Computed values

We ran DFT (PBE) on Ge3Sn (P3m1) and found that its unit cell volume is 215.1 Å³, its number of formula units Z is 2 and its volume per atom is 26.89 Å³.
We ran DFT (PBEsol) on Fe$_4$B$_3$ (#15) and found that its unit cell volume (28 atoms) is 230.9 Å³.
When ZnCd3Te4 (Amm2) is calculated with SOGGA11, the unit cell volume is 613.2 Å³ and the number of formula units Z is 2.
When ZrSi (Fm-3m) is calculated with r2SCAN meta-GGA, the unit cell volume (8 atoms) is 157.7 Å³ and the volume per atom is 19.72 Å³.
When FeB-type HfSi (Pnma) is calculated with DFT (PBEsol), the unit cell volume (8 atoms) is 134.2 Å³.
When Ni$_5$GaAs (#123) is calculated with BEEF-vdW, the unit cell volume is 87.67 Å³, the number of formula units Z is 1 and the volume per atom is 12.52 Å³.
When ordered Ba$_{0.5}$Ca$_{0.5}$TiO$_3$ (#160) is calculated with DFT (PBEsol), the unit cell volume (hexagonal axes, 30 atoms) is 365.6 Å³.
When Hf$_3$Co$_8$Cu (#160) is calculated with DFT (PBEsol), the unit cell volume (hexagonal axes, 36 atoms) is 448.9 Å³.